Simulation summary

Q: What does r2SCAN give for LiHfO(PO<sub>4</sub>) (C2/c, No. 15)?
A: The E_above_hull is 38 meV/atom, the cohesive energy E<sub>c</sub> is 6.19 eV atom⁻¹, the theoretical density is 4.96 g cm⁻³ and the ΔE<sub>f</sub> with SOC is -2.994 eV atom⁻¹.

Task: estimate the r2SCAN result for La<sub>2</sub>MgAg<sub>3</sub>Zn<sub>4</sub> (P-4m2, No. 115).
Answer: imaginary part of the interband dielectric function at 0.5 eV 105, imaginary part of the interband dielectric function at 0.75 eV 47, imaginary part of the interband dielectric function at 1 eV 29, imaginary part of the interband dielectric function at 1.25 eV 20, imaginary part of the interband dielectric function at 1.5 eV 12 and imaginary part of the interband dielectric function at 2 eV 13

Q: What does HSE06 give for LaYNBr<sub>3</sub> (C2/m, No. 12)?
A: The theoretical energy band gap is 2.83 eV.

Q: What does r2SCAN give for YbAuAl (Pnma)?
A: The CIELAB lightness is 79, the colour parameter a* is 4, the CIELAB b* is 0.00 and the C*<sub>ab</sub> is 4.

Task: estimate the r2SCAN result for TaMnRh<sub>2</sub> (I4/mmm, No. 139).
Answer: largest sphere-integrated spin magnetic moment 3.97 Bohr magnetons

Q: What does PBEsol give for Mg<sub>2</sub>CdZnSe<sub>4</sub> (R3m, No. 160)?
A: The atomic volume is 20.3 A^3/atom.

Q: What does r2SCAN+rVV10 give for a film of rhombohedral RbDyS<sub>2</sub>(0001) on hexagonal MoTe<sub>2</sub>(0001)?
A: The work of separation W<sub>sep</sub> is 0.218 J/m^2, the shortest interatomic distance across the interface is 3.66 Å and the interfacial dipole shift is -2.17 eV.

Q: What does r2SCAN+U give for La<sub>7</sub>Mo<sub>7</sub>O<sub>30</sub> (R-3, No. 148)?
A: The rms vibrational amplitude of lanthanum in the c direction at 298 K is 0.078 Å, the u<sub>rms</sub> of La perpendicular to c at 298 K is 0.081 Å, the rms vibrational amplitude of molybdenum in the c direction at 298 K is 0.060 Å, the u<sub>rms</sub> of Mo perpendicular to c at 298 K is 0.066 Å, the rms vibrational amplitude of oxygen in the c direction at 298 K is 0.089 Å and the u<sub>rms</sub> of O perpendicular to c at 298 K is 0.093 Å.

Task: estimate the r2SCAN result for Th2N2Te (I4/mmm) (at 300 K).
Answer: lattice contribution to the thermal conductivity 11 W/(m·K), lattice thermal conductivity κ<sub>l</sub> in the absence of isotopic disorder 11 W/(m·K), lattice thermal conductivity at a crystallite size of 100 nm 7.8 W/(m·K), lattice thermal diffusivity (D<sub>lat</sub>) 6.6 mm²/s, C<sub>V</sub> per unit volume 1.59 MJ/(m³ K) and heat-capacity-weighted anharmonic phonon linewidth as a percentage of frequency 0.94

Task: estimate the r2SCAN result for a substitutional P impurity at the As site (next to 2 Hf and 4 La) in La<sub>4</sub>HfAs<sub>5</sub> (I4, No. 79) (substitution level 1/15).
Answer: energy of substitution -0.11 eV

Q: What does GAM give for Y3Cu4Si2 (C2/m)?
A: The density of states N(E) averaged over approximately E<sub>F</sub> ± 0.2 eV is 0.538 states/eV per atom.

Task: estimate the r2SCAN+D3(BJ) result for Ga<sub>2</sub>AlInSe<sub>2</sub>S<sub>2</sub> (P3m1, No. 156) (superlattice period 2 + 2).
Answer: atomic volume 24.3 A^3/atom

Task: estimate the r2SCAN+U result for VSF<sub>3</sub> (P2<sub>1</sub>/c, No. 14) (absolute temperature 300 K).
Answer: wavenumber below which modes carry 50% of the heat in a polycrystal with 100 nm grains 52 cm⁻¹ and wavenumber below which modes carry 90% of the heat in a polycrystal with 100 nm grains 190 cm⁻¹

Q: What does r2SCAN give for In<sub>4</sub>GeS<sub>4</sub> (Pa-3, No. 205)?
A: The bulk-to-shear modulus ratio is 1.69, the v<sub>l</sub> is 3.53 km s⁻¹, the shear sound velocity is 2.03 km s⁻¹, the Debye velocity is 2.26 km s⁻¹, the T<sub>Debye</sub> is 227 K and the minimum lattice thermal conductivity κ<sub>min</sub> is 0.48 W/(m·K).

Q: What does HSE06 give for K2UI4Br2 (C2/m)?
A: The magnitude of the largest U magnetic moment within atomic spheres is 1.95 Bohr magnetons.

Task: estimate the r2SCAN+U result for K6CuSi2O8 (P-1).
Answer: magnetic moment per atom 0.00 Bohr magnetons per atom

Q: What does r2SCAN+U give for MnTi<sub>3</sub>Sn<sub>2</sub>(PO<sub>4</sub>)<sub>6</sub> (R3, No. 146)?
A: The conduction-band density-of-states effective mass is 29 m_e, the effective DOS N<sub>c</sub> (T = 300 K) is 3.9e+21 per cm³, the energy of the next same-spin conduction band above the lowest conduction band is 0.00 eV, the energy offset to the CBM of the other spin channel is 0.01 eV, the effective mass of a hole (m*<sub>h</sub>) is 29 m_e and the hole density-of-states effective mass is 17 m_e.

Task: estimate the r2SCAN result for SrRu<sub>2</sub>Zn<sub>2</sub>B (P4/mmm, No. 123).
Answer: atomic volume 16.7 A^3/atom

Q: What does r2SCAN+DMFT at 600 K with a fixed double counting, paramagnetic give for NiPd<sub>6</sub>Sb (Fm-3m, No. 225) (double counting: fixed, bands: r2scan, kelvin: 600)?
A: The paramagnetic DMFT band gap is 0.0 eV, the maximum persistent local magnetic moment along one axis in the paramagnetic state (DMFT) is 0.80 Bohr magnetons and the largest instantaneous local magnetic moment along one axis from DMFT is 1.04 Bohr magnetons.

Q: What does PBEsol give for BeZn<sub>3</sub>Se<sub>4</sub> (P-43m, No. 215)?
A: The enthalpy of formation is -0.69 eV atom⁻¹.

Task: estimate the SevenNet-0 (machine-learned potential) result for PbNbP2O8 (C2/m) (on the lattice of BaNbP2O8).
Answer: lowest ω<sub>opt</sub>(Γ) (< 0 if imaginary) -56.34 cm⁻¹

Task: estimate the r2SCAN result for CuGa<sub>2</sub>AsSe<sub>2</sub> (I-4m2, No. 119) (absolute temperature 300 K).
Answer: lattice thermal conductivity along the a axis within a single 100 nm grain 5.4 W/(m·K), lattice thermal conductivity along the b axis within a single 100 nm grain 5.4 W/(m·K) and lattice thermal conductivity κ<sub>L</sub> of an individual 100 nm crystallite along the c axis 2.6 W/(m·K)

Q: What does PBEsol give for Hf3GeC (Cmcm) (remark: without LO-TO splitting)?
A: The highest optical phonon frequency at Γ is 636 cm⁻¹.

Q: What does r2SCAN give for La<sub>2</sub>YPd<sub>2</sub>AgIn<sub>3</sub> (Amm2, No. 38)?
A: The volume-normalised absorption cross-section of a small spherical particle in water over 400–700 nm is 17 μm²/μm³ and the volume-normalised absorption cross-section of a small spherical particle in water over 700–1350 nm is 4.9 μm²/μm³.